DFT results

optB86b-vdW predicts that BaCd₂AgZn (space group Fmm2, no. 42) has a unit cell volume (20 atoms) of 506.4 Å³.
CHGNet 0.3.0 (machine-learned potential) gives VCoSi (space group Pnma, no. 62) a unit cell volume (12 atoms) of 144.3 Å³ and a volume per atom of 12.03 Å³.
r2SCAN gives InVO₄ (space group Cmcm, no. 63) a unit cell volume (24 atoms) of 325.4 Å³.
LDA predicts that InAlNSb (space group R3m, no. 160) has a unit cell volume (hexagonal axes) of 250.4 Å³ and a number of formula units Z of 3.
PBEsol gives SrO (space group P6₃/mmc, no. 194) a unit cell volume of 79.38 Å³ and a number of atoms in the cell of 4.
r2SCAN gives WPt6Ga (space group P4/mmm) a unit cell volume (Z = 1) of 121.7 Å³.
PBEsol, at 300 K with vibrations, on the crystal relaxed again in that predicts that rock-salt PbSe has a unit cell volume (8 atoms) of 231.0 Å³ and a volume per atom of 28.88 Å³.
r2SCAN predicts that NaIn₂ClBr₂ (space group I4/mmm, no. 139) has a unit cell volume (12 atoms) of 395.7 Å³.
r2SCAN+rVV10 gives Sr₄ZnCdPb₄O₂S₁₂ (space group P4̄, no. 81) a unit cell volume of 621.1 Å³ and a number of atoms in the cell of 24.
r2SCAN predicts that ScMgAu (space group P63/mmc) has a unit cell volume (6 atoms) of 117.6 Å³.
r2SCAN predicts that Rb₃LiCd₂H₈ (space group P3̄m1, no. 164) has a unit cell volume of 247.7 Å³ and a number of atoms in the cell of 14.
PBEsol gives Hf₄Ti₂Si₃Ge (space group Amm2, no. 38) a unit cell volume (20 atoms) of 339.4 Å³ and a volume per atom of 16.97 Å³.
MACE-MPA-0 (machine-learned potential) gives Cr₃MnSi₄ (space group R3, no. 146) a unit cell volume (hexagonal axes, Z = 3) of 297.9 Å³ and a volume per atom of 12.41 Å³.
r2SCAN+D3(BJ) gives BiGaSnTe (space group R3m) a unit cell volume (hexagonal axes) of 408.6 Å³ and a number of atoms in the cell of 12.
PBE predicts that TmMg₃ (space group P6₃/mmc, no. 194) has a unit cell volume (16 atoms) of 396.8 Å³.
r2SCAN+rVV10 gives PbSnSe₂ (space group P1̄, no. 2) a unit cell volume of 443.3 Å³ and a number of atoms in the cell of 16.
r2SCAN gives K2NbBiO6 (space group Fm-3m) a unit cell volume (40 atoms) of 543.1 Å³.
PBEsol gives NbSi₆C₃Ge₄ (space group R3m, no. 160) a unit cell volume (hexagonal axes, 42 atoms) of 686.0 Å³.
r2SCAN-L gives CrB-type NiB a unit cell volume (8 atoms) of 64.10 Å³.
PET-OMAD-S+D3(BJ) (machine-learned potential) predicts that MgCdTe₂ (space group P4̄m2, no. 115) has a unit cell volume of 260.1 Å³ and a number of formula units Z of 2.
HSEsol+SOC gives Ti5Ni3 (space group P4/mmm) a unit cell volume (Z = 1) of 110.7 Å³.
r2SCAN+D3(BJ)-ATM predicts that AgAlF₆ (space group R3̄, no. 148) has a unit cell volume (hexagonal axes) of 279.3 Å³ and a number of atoms in the cell of 24.
r2SCAN gives Ca2Cu3AuAl4 (space group P-4m2) a unit cell volume of 183.1 Å³, a number of atoms in the cell of 10 and a volume per atom of 18.31 Å³.
PBE predicts that rock-salt ZrC (space group Fm-3m) has a unit cell volume (8 atoms) of 103.8 Å³.